Crystal, Space group, Functional, Powder's static d [pm/V], Static d for like polarisations in the best direction [pm/V]
KPbF3, R3c, "r2SCAN, static, by perturbation theory", 1.42, 2.74